Calculated properties

r²SCAN predicts that intermetallic TmZnSn₂ (P4/nmm) has a thulium 5d occupation number per atom of 2.5, a thulium 5d band centre (filled states only, Fermi level at zero) of -2.49 eV, a zinc 3d occupation number per atom of 10, a zinc 3d band centre (filled states only, Fermi level at zero) of -7.80 eV, a tin 5s occupation number per atom of 1.4 and a tin 5s band centre (filled states only, Fermi level at zero) of -7.45 eV. r²SCAN gives RhIrGa2 (P4/mmm) a rhodium 4d occupation number per atom of 8.4, a rhodium 4d band centre (filled states only, Fermi level at zero) of -3.31 eV, an iridium 5d occupation number per atom of 8.1, an iridium 5d band centre (filled states only, Fermi level at zero) of -3.70 eV, a gallium 4s occupation number per atom of 1.0 and a gallium 4s band centre (filled states only, Fermi level at zero) of -8.57 eV. r²SCAN gives intermetallic TbAuAl (Pnma) a terbium 5d occupation number per atom of 2.2, a terbium 5d band centre (filled states only, Fermi level at zero) of -2.48 eV, a gold 5d occupation number per atom of 9.5, a gold 5d band centre (filled states only, Fermi level at zero) of -5.42 eV, an aluminum 3p occupation number per atom of 2.5 and an aluminum 3p band centre (filled states only, Fermi level at zero) of -2.66 eV. r²SCAN predicts that lanthanum yttrium rhodium germanide (La₂YRh₄Ge₃) (P4̄m2) has a rhodium 4d occupation number per atom of 8.4, a rhodium 4d band centre (filled states only, Fermi level at zero) of -2.62 eV, a germanium 4s occupation number per atom of 1.3, a germanium 4s band centre (filled states only, Fermi level at zero) of -9.11 eV, a germanium 4p occupation number per atom of 2.8 and a germanium 4p band centre (filled states only, Fermi level at zero) of -3.17 eV. r²SCAN gives Rh2GeP (Pmc21) a rhodium 4d occupation number per atom of 8.3, a rhodium 4d band centre (filled states only, Fermi level at zero) of -3.36 eV, a germanium 4s occupation number per atom of 1.4, a germanium 4s band centre (filled states only, Fermi level at zero) of -9.43 eV, a germanium 4p occupation number per atom of 2.6 and a germanium 4p band centre (filled states only, Fermi level at zero) of -4.26 eV. r²SCAN predicts that intermetallic TiTa₃Fe₄ (P4/mmm) has a titanium 3d occupation number per atom of 2.9, a titanium 3d band centre (filled states only, Fermi level at zero) of -2.05 eV, a tantalum 5d occupation number per atom of 4.0, a tantalum 5d band centre (filled states only, Fermi level at zero) of -2.85 eV, an iron 3d occupation number per atom of 6.9 and an iron 3d band centre (filled states only, Fermi level at zero) of -2.10 eV. r²SCAN+rVV10 gives thallium tin telluride (Tl₄SnTe₃) (I4/mcm) a thallium 6s occupation number per atom of 1.8, a centre of gravity of the occupied Tl 6s states with respect to the top of the valence band of -5.34 eV, a thallium 6p occupation number per atom of 1.2, a tin 5s occupation number per atom of 1.9, a centre of gravity of the occupied Sn 5s states with respect to the top of the valence band of -6.26 eV and a tin 5p occupation number per atom of 1.8. r²SCAN predicts that intermetallic MnPd₁₂Bi₃ (P4/mmm) has a bismuth 6p occupation number per atom of 2.9 and a bismuth 6p band centre (filled states only, Fermi level at zero) of -4.77 eV. r²SCAN predicts that Ba2YNbO6 (Pn-3) has an oxygen 2p occupation number per atom of 5.1 and a centre of gravity of the occupied O 2p states with respect to the top of the valence band of -1.66 eV. r²SCAN+U gives KNaMoF6 (P-31c) a potassium 3p occupation number per atom of 6.0, a centre of gravity of the occupied K 3p states with respect to the top of the valence band of -11.54 eV, a molybdenum 4d occupation number per atom of 3.4, a centre of gravity of the occupied Mo 4d states with respect to the top of the valence band of -3.85 eV, a fluorine 2p occupation number per atom of 5.6 and a centre of gravity of the occupied F 2p states with respect to the top of the valence band of -4.09 eV. r²SCAN gives intermetallic Ca₄IrAg (C2/c) an iridium 5d occupation number per atom of 8.8, an iridium 5d band centre (filled states only, Fermi level at zero) of -2.09 eV, a silver 4d occupation number per atom of 9.9 and a silver 4d band centre (filled states only, Fermi level at zero) of -5.04 eV. r²SCAN gives intermetallic LaNiCuIn₅ (Imm2) a copper 3d occupation number per atom of 9.7, a copper 3d band centre (filled states only, Fermi level at zero) of -3.56 eV, an indium 5s occupation number per atom of 1.1, an indium 5s band centre (filled states only, Fermi level at zero) of -5.94 eV, an indium 5p occupation number per atom of 2.2 and an indium 5p band centre (filled states only, Fermi level at zero) of -3.49 eV.